{"formula": "Br4Li2Sb", "sg": "#139", "xc": "DFT-PBE", "magnetic moment [μB/formula unit]": 0.00}
{"formula": "Cs3CuOTe", "sg": "#11", "xc": "DFT (r2SCAN)", "net moment per formula unit [μB]": 0.00}
{"formula": "DyHS", "sg": "#187", "xc": "DFT-PBEsol", "remark": "other calculations of this phase find no net moment", "magnetic moment [μB per formula unit]": 4.99}
{"formula": "Gd3AuO6", "sg": "P-1", "xc": "DFT (r2SCAN)", "net magnetic moment [μB per formula unit]": 0.00}